{"compound": "Ga4GeSb2Te", "space_group": "No. 8", "method": "SevenNet-0+D3(BJ) (machine-learned potential)", "volume of the unit cell [Å³]": 1333, "number of atoms in the cell": 48}
{"compound": "smithsonite (ZnCO3)", "space_group": "No. 167", "method": "rev-vdW-DF2", "conventional cell volume (hexagonal axes, Z = 6) [Å³]": 285.0}
{"compound": "AgGaP2Se5S", "space_group": "No. 1", "method": "HSE06+D3", "cell volume V [Å³]": 236.0, "number of atoms in the cell": 10}
{"compound": "Bi8In3IrTa3SbO28", "space_group": "No. 1", "method": "HSE06", "unit cell volume (44 atoms) [Å³]": 622.6}
{"compound": "Zr4VCrN6", "space_group": "No. 12", "method": "HSE06", "remark": "doubtful", "unit cell volume [Å³]": 268.7, "number of atoms in the cell": 24, "volume per atom [Å³]": 11.20}
{"compound": "GaPO2Se2", "space_group": "No. 1", "method": "r2SCAN", "cell volume V (Z = 1) [Å³]": 127.9}
{"compound": "Rb5Ni2O4", "space_group": "No. 2", "method": "r2SCAN", "conventional cell volume [Å³]": 497.0, "number of atoms in the cell": 22}
{"compound": "RbIn3Se2", "space_group": "No. 191", "method": "PBE", "unit cell volume [Å³]": 184.9, "number of formula units Z": 1, "volume per atom [Å³]": 30.81}